NiFe₂Se₄ (C2/m) was studied in DFT-r2SCAN, where its mean Bader charge (Ni) equals 0.54 e, its mean Bader charge (Fe) equals 0.79 e and its mean Bader charge (Se) equals -0.53 e.

Within DFT-r2SCAN, TiNiAl₆ (C2) is found to have a formation energy of -0.31 eV per atom.

Within HSEsol, wurtzite BeS (P63mc) is found to have a lowest optical phonon at the zone centre (negative if imaginary) of 163.5 cm⁻¹.

Y₂O₂IBr (P4mm) was studied in r2SCAN+rVV10, where its energy above hull equals 5 meV/atom, its cohesive energy equals 6.04 eV/atom, its density equals 5.27 g/cm³ and its formation energy with spin-orbit coupling equals -3.147 eV/atom.

Within DFT-r2SCAN, Ti₅As₃ (P6₃/mcm) is found to have a Curie Weiss temperature of 112 K.

The (100) surface of Na2GeO3 (Cmc21) was studied in DFT-r2SCAN, where its surface ionization energy equals 5.06 eV.

MgLa2GeO6 (R-3) (-3% biaxial strain in the (0001) plane) was studied in DFT-HSE06 (remark: doubtful: two programs disagree under PBEsol), where its energy relative to the unstrained cell equals 25.60 meV/atom.

Within r2SCAN+U, KCo(HCO₂)₃ (C2/c) is found to have a quadrupole coupling size (Co) of 103 MHz and a highest NQR line (Co) of 22.0 MHz.

A vanadium-on-Zn antisite in brannerite-type ZnV₂O₆ was studied in r2SCAN with HSE06 band edges, where its unpaired electrons (charge +3) equals 0.00, its unpaired electrons (charge +2) equals 1, its unpaired electrons (charge +1) equals 2 and its unpaired electrons (charge 0) equals 3.

Within PBEsol+DMFT, D019 MoCo3 (P63/mmc) is found to have a largest lasting moment of a d shell in the paramagnet of 0.255 μB, a largest instantaneous moment of a d shell of 1.771 μB and a mass enhancement of the quasiparticles of 1.565.

K₃CaCr₂Cl₉ (P3̄m1) was studied in r2SCAN+U+rVV10, where its spin polarisation of current equals 100 %.

Within DFT-r2SCAN, ScTa₂Ga₄ (I4/mmm) is found to have a shear modulus of 80.2 GPa, a Young's modulus of 202 GPa, a Poisson ratio of 0.26, a density of 9.51 g/cm³, a hydrostatic bulk modulus of 138 GPa and a universal anisotropy index of 0.61.

Within DFT-PBEsol, Ba₂ZrPbO₆ (I4/m) (remark: doubtful: the cell is unstable against strain in DFT) is found to have an elastic constant C11 of 226.9 GPa, an elastic constant C12 of 86.00 GPa, an elastic constant C13 of 91.71 GPa, an elastic constant C33 of 262.3 GPa and an elastic constant C44 of -15.02 GPa.

Within DFT-HSE06, MgTa₂Ti (P4/mmm) is found to have a lowest optical phonon at the zone centre (negative if imaginary) of 68.24 cm⁻¹.

Within anisotropic Eliashberg theory in r2SCAN, RbCrN₂ (Fd3̄m) (spin-orbit: if heavy) is found to have a superconducting temperature by anisotropic Eliashberg theory in r2SCAN, with any correction for spin-orbit coupling of 3.4 K.

Within r2SCAN+rVV10, CaBi(AsO₄)Cl₂ (P1̄) is found to have a density of 4.51 g/cm³, an energy above competing phases of 67 meV/atom and a cohesive energy of 4.33 eV/atom.

Sr₂ZrNbO₆ (P4/mmm) was studied in DFT-r2SCAN, where its net magnetic moment equals 0.00 μB per atom.

MgSnSi₂O₆ (C2/c) was studied in DFT-r2SCAN, where its field gradient Vzz (Mg) equals 3.72 ×10²¹ V/m², its field gradient's asymmetry (Mg) equals 0.71, its quadrupole coupling size (Mg) equals 17.9 MHz, its highest NQR line (Mg) equals 4.98 MHz, its field gradient Vzz (Sn) equals -23.8 ×10²¹ V/m² and its field gradient's asymmetry (Sn) equals 0.33.

HfTi₂InC (P4/mmm) was studied in DFT-r2SCAN, where its colour CIELAB (L*) equals 76, its colour CIELAB (a*) equals -1, its colour CIELAB (b*) equals -6 and its colour CIELAB (C*) equals 6.

RbAuS (Cmcm) was studied in r2SCAN+rVV10 and r2SCAN, where its electron Frohlich coupling equals 2.06, its electron polaron binding equals 31 meV, its electron polaron mass equals 0.67 m_e, its hole Frohlich coupling equals 3.05, its hole polaron binding equals 46 meV and its hole polaron mass equals 2.0 m_e.

Within DFT-HSE06, the point defect N_{Te} in chalcopyrite AgGaTe₂ is found to have a transition level above valence band (0/-1) of 0.03 eV and a transition level below conduction band (0/-1) of 1.24 eV.

Within optB88-vdW, the neutral point defect Va_{Cr} (next to 8 Cr) in VCr₅ (Cmmm) (24-atom supercell) is found to have a density of states within about 0.4 eV of the Fermi level of 0.831 states/eV per atom.

BaAuAl₂ (R3̄m) was studied in DFT-r2SCAN, where its states at the Fermi level equals 0.43 per eV per atom.

K2NaZn2H5C4O14 (P21/c) was studied in DFT-HSE06, where its computed band gap equals 6.40 eV.